PET-OMat-S (machine-learned potential) gives the Mg-Sc-Co compound Mg2Sc2Co [I4/mmm] a volume of 20.2 Å³ per atom.
r2SCAN gives the Mg-La-Au-Zn compound MgLaAu2Zn2 [P-3m1] a volume of 20.5 Å³ per atom.